{"formula": "Mg2Pt23Ti3", "sg": "No. 47", "xc": "r2SCAN", "formation energy [eV/atom]": -0.61}
{"formula": "HfNiH3", "sg": "Cmcm", "xc": "r2SCAN", "density [g/cm³]": 10.45, "energy above competing phases [meV/atom]": -86, "cohesive energy [eV/atom]": 4.04, "states at Fermi level [per eV per atom]": 0.22}
{"formula": "La3Pd5", "sg": "No. 189", "xc": "r2SCAN", "states at the Fermi level per eV per atom of its element (La 5d)": 0.53, "states at the Fermi level per eV per atom of its element (La 4f)": 0.047, "states at the Fermi level per eV per atom of its element (Pd 4d)": 0.14}
{"formula": "Cd2GeSiP4", "sg": "I-4", "case": "P vacancy", "xc": "DD-RSH-CAM", "remark": "further charges may be stable", "transition level above valence band (+3/+1) [eV]": 0.06, "transition level below conduction band (+3/+1) [eV]": 2.03, "transition level above valence band (+1/0) [eV]": 0.85, "transition level below conduction band (+1/0) [eV]": 1.24, "transition level above valence band (0/-1) [eV]": 0.88, "transition level below conduction band (0/-1) [eV]": 1.21}
{"formula": "CuKPu2S4", "sg": "No. 63", "xc": "r2SCAN", "electron density of states mass [m_e]": 3.8, "effective density of conduction states at 300 K [per cm³]": 1.9e+20, "distance to the next conduction band of its spin [eV]": 0.00, "hole mass [m_e]": 2.4, "hole density of states mass [m_e]": 2.4, "effective density of valence states at 300 K [per cm³]": 9.5e+19}
{"formula": "monoclinic O2Zr", "case": "defect pair of zirconium-site aluminum and oxygen-site fluorine", "xc": "r2SCAN", "transition level above valence band (+1/0) [eV]": -0.09}
{"formula": "AgBaCuS2", "sg": "No. 67", "xc": "r2SCAN", "field gradient Vzz (Cu) [×10²¹ V/m²]": -8.99, "field gradient's asymmetry (Cu)": 0.33, "quadrupole coupling size (Cu) [MHz]": 47.8, "highest NQR line (Cu) [MHz]": 24.3, "field gradient Vzz (S) [×10²¹ V/m²]": 3.74, "field gradient's asymmetry (S)": 0.47}
{"formula": "a-Sb21Te14S65", "xc": "r2SCAN+rVV10", "remark": "a learned potential made the glass; its conductivities tend to be high", "Cahill-Pohl minimum thermal conductivity at 300 K [W/(m K)]": 0.32, "Cahill-Pohl minimum thermal conductivity at high temperature [W/(m K)]": 0.32, "longitudinal speed of sound [km/s]": 2.54, "transverse speed of sound [km/s]": 1.39}
{"formula": "Ge2IrY2", "sg": "No. 12", "xc": "r2SCAN", "absorption of a small sphere in water (400 to 700 nm) [μm²/μm³]": 13, "absorption of a small sphere in water (700 to 1350 nm) [μm²/μm³]": 6.7}
{"formula": "Ca4P2ClI", "sg": "R-3m", "xc": "PBEsol", "hole mass (harmonic mean over directions) [m_e]": 0.665, "shear modulus (Hill average) [GPa]": 23.11, "Young's modulus (Hill average) [GPa]": 57.57, "elastic constant C11 [GPa]": 77.93, "elastic constant C12 [GPa]": 24.10}
{"formula": "Ge4Mg3Pb2S16Sr2Tl2", "sg": "No. 122", "xc": "HSE06", "formation energy [eV/atom]": -0.97}
{"formula": "Ga8InMg3", "sg": "No. 156", "xc": "r2SCAN", "nearest neighbours (Ga–Ga) [Å]": 2.64, "nearest neighbours (Mg–In) [Å]": 2.96, "nearest neighbours (Mg–Ga) [Å]": 2.97}